{"compound": "Y2PdZn16", "space_group": "R3m", "method": "r2SCAN", "unit cell volume (hexagonal axes, Z = 3) [Å³]": 881.8}
{"compound": "BiSbS3", "space_group": "C2/m", "method": "LDA", "unit cell volume (20 atoms) [Å³]": 460.3}